We ran r2SCAN+rVV10 on hexagonal CoMnSi and found that its magnetic moment is 0.00 μB/formula unit.

When Cs5Ag2Cl4 in P4/mmm is calculated with vdW-DF3-opt2, the magnetic moment is 0.00 μB/formula unit.

We ran N12 on VKF2Cl2 in P4/mmm (remark: another spin order may be lower) and found that its magnetic moment is 2.00 μB/formula unit.

When AuCl (aurous chloride) in I41/amd is calculated with r2SCAN+rVV10, the magnetic moment is 0.00 μB/formula unit.